DFT results

With r2SCAN+rVV10, we obtain for monoclinic Li<sub>4</sub>Ca<sub>3</sub>Si<sub>2</sub>N<sub>6</sub> in C2/m, No. 12 a unit cell volume (30 atoms) of 332.1 Å³. Calculations on Ti3CrMn4 in P4/mmm with r2SCAN (remark: doubtful) yield a conventional cell volume of 111.9 Å³ and a number of formula units Z of 1. Calculations on HfPdSb in Pnma with PBE yield a cell volume V of 236.2 Å³ and a number of atoms in the cell of 12. With r2SCAN, we obtain for trigonal LaAl<sub>2</sub>Si<sub>2</sub> in P-3m1, No. 164 a conventional cell volume (Z = 1) of 108.7 Å³. With rigid-ion Morse (force field), we obtain for Ba2ZrTiO6 in P4/mmm a conventional cell volume (10 atoms) of 138.5 Å³. With PET-OMAD-S (machine-learned potential), we obtain for Ag3AsS4 in I-42m a volume of the unit cell (Z = 2) of 350.0 Å³. With PBEsol, we obtain for monoclinic TaTiCoRu<sub>5</sub> in Pm, No. 6 a conventional cell volume of 109.5 Å³, a number of atoms in the cell of 8 and a volume per atom of 13.69 Å³. Calculations on hexagonal InAl<sub>2</sub>N<sub>3</sub> in P6<sub>3</sub>mc, No. 186 with r2SCAN+rVV10 yield a conventional cell volume (Z = 2) of 143.9 Å³. Calculations on monoclinic AsTeO<sub>4</sub>Br in P2<sub>1</sub>/m, No. 11 with r2SCAN+rVV10 yield a volume of the unit cell (Z = 2) of 233.9 Å³ and a volume per atom of 16.71 Å³. Calculations on InAlGa2PAs3 in Pm, no. 6 with PBE+D3(BJ) yield a cell volume of 188.7 Å³ and a number of formula units Z of 1. Calculations on tetragonal Ga<sub>3</sub>Al<sub>2</sub>Sb<sub>5</sub> in I-4m2, No. 119 with PBE yield a volume of the unit cell of 602.2 Å³ and a number of formula units Z of 2. Calculations on ullmannite-type IrBiSe with LDA yield a cell volume of 246.8 Å³, a number of atoms in the cell of 12 and a volume per atom of 20.56 Å³.